With r2SCAN, we obtain for MgB8O6 (space group C2/m) a unit-cell volume (30 atoms) of 257.4 Å³.

With vdW-DF-cx, we obtain for CuIr (space group P4/mmm) a unit-cell volume of 26.16 Å³ and a number of atoms in the cell of 2.

With r2SCAN, we obtain for FePt2Ni (space group Pmmm) a unit-cell volume (Z = 1) of 54.13 Å³ and a volume per atom of 13.53 Å³.

Calculations on RbAgF3 (space group Pm-3m) with r2SCAN yield a unit-cell volume (Z = 1) of 82.30 Å³.